Calculated properties

Compound; Symmetry; Case; Theory; Remark; Result; experimental value
HfPdCuAl; P-6m2, No. 187; -; r2SCAN; -; Fermi-level density of states 0.53 per eV per atom; -
TiRhIr; P63/mmc; -; r2SCAN; -; resistivity–mean free path product along the worst axis 18.5 ×10⁻¹⁶ Ω m²; -
Sc4IrPd2Ag; R-3m, No. 166; -; r2SCAN; -; resistivity–mean free path product along the worst axis 13.5 ×10⁻¹⁶ Ω m²; -
Y4TiF16; P2_1, No. 4; -; r2SCAN+rVV10; -; atomic volume 13.2 Å³ per atom; -
TiWZn; P4/nmm, No. 129; -; r2SCAN; -; "real part of the dielectric constant at a wavelength of 633 nm 1.5; ε2 at 633 nm 33"; -
K2ZnBr3Cl; P21/m; -; r2SCAN+rVV10; -; me* 0.42 mₑ; -
Ag4ZnIn7; P-3m1, No. 164; -; r2SCAN; -; "imaginary part of the interband dielectric function at 0.5 eV 136; imaginary part of the interband dielectric function at 0.75 eV 69; imaginary part of the interband dielectric function at 1 eV 49; imaginary part of the interband dielectric function at 1.25 eV 38; imaginary part of the interband dielectric function at 1.5 eV 27; imaginary part of the interband dielectric function at 2 eV 20"; -
amorphous Ti80Nb14Pb6 oxide; -; -; r2SCAN+rVV10; "a learned potential made the glass; this method failed its lab check; its conductivities tend to be low"; Allen–Feldman thermal conductivity κAF at T = 600 K 1.25 W/(m K); -
Rb2U2SnTe6; C2/m, No. 12; -; r2SCAN+rVV10; -; "centre of gravity of the occupied Sn 5s states with respect to the top of the valence band -5.45 eV; number of 5p electrons per tin atom in filled states 1.8; number of 5s electrons per tellurium atom in filled states 1.7; centre of gravity of the occupied Te 5s states with respect to the top of the valence band -10.44 eV; number of 5p electrons per tellurium atom in filled states 4.5; centre of gravity of the occupied Te 5p states with respect to the top of the valence band -1.99 eV"; -
K2AgSb3O9; Pn-3, No. 201; point defect Cr_Sb; HSE06; -; "(-/0) charge transition level above the VBM 0.91 eV; (-/0) charge transition level below the CBM 2.00 eV; (2-/-) charge transition level above the VBM 2.25 eV; (2-/-) charge transition level below the CBM 0.67 eV"; -
KNbO3/KTaO3 heterostructure on a (001) SrTiO3 substrate; -; -; a dielectric-dependent hybrid+SOC; this method failed a lab check: barrier for electrons; conduction band step from KNbO3 to KTaO3 0.672 eV; -
ZnFeF5; P2_1/c, No. 14; -; r2SCAN+U; -; energy separation to the next valence band of the same spin 0.02 eV; -
Nb4Ta4SiGe3; Amm2, No. 38; -; PBEsol; -; "ρ_calc 11.04 g/cm3; mean distance to the closest neighbouring atom 2.637 Å; cell parameter a 5.328 Å; b 5.329 Å; c 14.21 Å; average of the 5 shortest interatomic distances from the Nb site 2.695 Å"; -
Eu3GaO6; Cmc2_1, No. 36; -; r2SCAN; -; "maximum phonon wavenumber 668 1/cm; maximum ωLO(Γ) 668 1/cm; first moment of the normalized phonon density of states 301 1/cm; equivalent Debye temperature for the first phonon frequency moment 578 K; max. phononic bandgap width 28 1/cm; ZPVE 56.0 meV atom⁻¹"; -
BiFe2OsO8; Cmmm, No. 65; 189Os Mössbauer resonance; r2SCAN; -; δ(Os) relative to the ¹⁸⁹Ir source -0.62 mm/s; -
GaAlAsSb; Pmm2, No. 25; under biaxial strain of -1% in the (001) plane; r2SCAN; without LO-TO splitting; maximum zone-center phonon frequency (no LO-TO splitting) 355 1/cm; -
InGaMgO4; R3m, No. 160; under biaxial strain of -0.8% in the (0001) plane; PBEsol; -; "E_strain 1.358 meV atom⁻¹; direction-averaged in-plane stress σip (positive for tension) -2.202 GPa"; -
PdAg2Zn4; P2/m, No. 10; -; r2SCAN; -; "Pd–Zn nearest-neighbor distance 2.61 Å; Ag–Zn nearest-neighbor distance 2.70 Å"; -
NiGaTe; R-3m; -; r2SCAN+rVV10; -; "mean atoms-in-molecules (AIM) charge on Ni -0.32 e; mean atoms-in-molecules (AIM) charge on Ga 0.45 e; mean atoms-in-molecules (AIM) charge on Te -0.13 e"; -
Ag3In; C2/m, No. 12; point defect Zn_In, sublattice concentration 1/8; HSE06; -; energy of substitution 0.18 eV; -
AgCuMgSnTe4; I-4; +2% uniaxial strain along [001], other dimensions held; MACE-MPA-0 (machine-learned potential); -; lowest zone-center optical phonon frequency (negative if imaginary) 40.89 1/cm; -
Rb2TlVOF5; I4mm; -; r2SCAN+U; -; enthalpy of formation -2.78 eV atom⁻¹; -
amorphous Zn29In27Ge23Sn21 oxide; -; -; r2SCAN+rVV10; a learned potential made the glass; "volumetric mass density 5.984 g/cm3; modulus of elasticity 102.894 GPa; average cation coordination number 5.044; bond length (mean) 2.015 Å; formation energy -1.731 eV atom⁻¹"; -
tetragonal CaO2(001) covered by SiC(110) [F-43m]; -; -; r2SCAN+rVV10 with HSE06 band edges; -; "valence band step from CaO2 to SiC 0.64 eV; conduction band step from CaO2 to SiC -2.24 eV"; -
LaCoSiP; P4/nmm, No. 129; -; BLYP; doubtful: it includes the strain energy of another functional's geometry; enthalpy of formation -0.82 eV atom⁻¹; -
trigonal GeSb4Te7; -; sheared by +3% between the [0001] and [1-100] axes; SCAN0; doubtful; calculated minimum vertical band gap 1.098 eV; -
KCu3Te2(40-1); C2/m, No. 12; -; r2SCAN+rVV10; -; surface energy per unit area 0.49 J/m^2; -
BaAl2S4; I422, No. 97; -; HISS; -; calculated bandgap energy 5.34 eV; BaAl2S4 (cubic, Pa-3): band gap 4.1 eV
BaAg5S4; P-1, No. 2; -; r2SCAN+rVV10; -; "elastic tensor component C45 5.3 GPa; elastic tensor component C46 3.5 GPa; elastic tensor component C56 7.0 GPa"; -
CoRhSb2; Pmma, No. 51; -; r2SCAN; -; resistivity–mean free path product along the worst axis 19.3 ×10⁻¹⁶ Ω m²; -
CoNi; Pnma, No. 62; -; r2SCAN; -; atomic volume 10.6 Å³ per atom; -
α-Bi2Te3; -; point defect Cr_Bi; HSE06; -; "(-/0) charge transition level above the VBM 0.67 eV; (-/0) charge transition level below the CBM 0.19 eV"; -